Calculated properties

r2SCAN predicts that Hf3Al3C (space group Fd-3m) has a principal EFG component Vzz at the Hf site of -39.6 ×10²¹ V/m², an EFG asymmetry (Hf) of 0.02, a magnitude of the Hf quadrupole coupling constant of 3223 MHz, a position of the highest-frequency peak in the hafnium NQR spectrum of 691 MHz, a principal EFG component Vzz at the C site of -0.60 ×10²¹ V/m² and an EFG asymmetry (C) of 0.00. r2SCAN gives Ba2Cu2TeSeF2 (space group P4mm) a principal EFG component Vzz at the Cu site of -0.63 ×10²¹ V/m², an EFG asymmetry (Cu) of 0.79, a magnitude of the Cu quadrupole coupling constant of 3.36 MHz, a position of the highest-frequency peak in the copper NQR spectrum of 1.85 MHz, a principal EFG component Vzz at the Te site of 2.56 ×10²¹ V/m² and an EFG asymmetry (Te) of 0.00. r2SCAN+rVV10 predicts that triclinic C₆H₁₈MnN₄Se₃Sn (space group No. 2) has a principal EFG component Vzz at the Mn site of 3.17 ×10²¹ V/m², an EFG asymmetry (Mn) of 0.55, a magnitude of the Mn quadrupole coupling constant of 25.3 MHz, a position of the highest-frequency peak in the manganese NQR spectrum of 7.21 MHz, a principal EFG component Vzz at the Sn site of -11.0 ×10²¹ V/m² and an EFG asymmetry (Sn) of 0.96. r2SCAN predicts that hexagonal La₂PdCuGe₂ (space group No. 187) has a principal EFG component Vzz at the La site of -4.09 ×10²¹ V/m², an EFG asymmetry (La) of 0.00, a magnitude of the La quadrupole coupling constant of 20.4 MHz, a position of the highest-frequency peak in the lanthanum NQR spectrum of 4.37 MHz, a principal EFG component Vzz at the Pd site of 11.9 ×10²¹ V/m² and an EFG asymmetry (Pd) of 0.00. r2SCAN+rVV10 predicts that triclinic KTlGeSeS₂ (space group No. 2) has a principal EFG component Vzz at the Ge site of 6.32 ×10²¹ V/m², an EFG asymmetry (Ge) of 0.94, a magnitude of the Ge quadrupole coupling constant of 29.9 MHz, a position of the highest-frequency peak in the germanium NQR spectrum of 4.61 MHz, a principal EFG component Vzz at the Se site of 35.8 ×10²¹ V/m² and an EFG asymmetry (Se) of 0.23. r2SCAN+rVV10 gives triclinic C₂₆H₃₆N₂O₁₂Zn₃ (space group No. 2) a principal EFG component Vzz at the N site of -5.21 ×10²¹ V/m², an EFG asymmetry (N) of 0.08, a magnitude of the N quadrupole coupling constant of 2.57 MHz and a position of the highest-frequency peak in the nitrogen NQR spectrum of 1.98 MHz. r2SCAN gives tetragonal LaFe₂GeP (space group No. 107) a principal EFG component Vzz at the Ge site of 9.76 ×10²¹ V/m², an EFG asymmetry (Ge) of 0.20, a magnitude of the Ge quadrupole coupling constant of 46.2 MHz, a position of the highest-frequency peak in the germanium NQR spectrum of 7.68 MHz, a principal EFG component Vzz at the P site of 5.13 ×10²¹ V/m² and an EFG asymmetry (P) of 0.15. r2SCAN+rVV10 predicts that C8H30N4O24Sc2 (space group P-1) has a principal EFG component Vzz at the Sc site of 0.62 ×10²¹ V/m², an EFG asymmetry (Sc) of 0.79, a magnitude of the Sc quadrupole coupling constant of 3.31 MHz and a position of the highest-frequency peak in the scandium NQR spectrum of 0.663 MHz. r2SCAN predicts that monoclinic Sr₂Ir₂Ga₃ (space group No. 12) has a principal EFG component Vzz at the Sr site of -9.53 ×10²¹ V/m², an EFG asymmetry (Sr) of 0.41, a magnitude of the Sr quadrupole coupling constant of 70.3 MHz and a position of the highest-frequency peak in the strontium NQR spectrum of 11.5 MHz. r2SCAN gives monoclinic MgAl(HPO₄)(PO₄)·2H₂O (space group No. 4) a principal EFG component Vzz at the Mg site of -0.99 ×10²¹ V/m², an EFG asymmetry (Mg) of 0.83, a magnitude of the Mg quadrupole coupling constant of 4.78 MHz, a position of the highest-frequency peak in the magnesium NQR spectrum of 1.30 MHz, a principal EFG component Vzz at the Al site of 0.83 ×10²¹ V/m² and an EFG asymmetry (Al) of 0.86. r2SCAN+rVV10 gives Rb2AgBrCl3 (space group Amm2) a principal EFG component Vzz at the Br site of 35.5 ×10²¹ V/m², an EFG asymmetry (Br) of 0.08, a magnitude of the Br quadrupole coupling constant of 265 MHz and a position of the highest-frequency peak in the bromine NQR spectrum of 133 MHz. r2SCAN+rVV10 predicts that monoclinic Y₄CuTeSe₂ (space group No. 10) has a principal EFG component Vzz at the Cu site of -4.02 ×10²¹ V/m², an EFG asymmetry (Cu) of 0.79, a magnitude of the Cu quadrupole coupling constant of 21.4 MHz, a position of the highest-frequency peak in the copper NQR spectrum of 11.7 MHz, a principal EFG component Vzz at the Te site of 3.86 ×10²¹ V/m² and an EFG asymmetry (Te) of 0.08.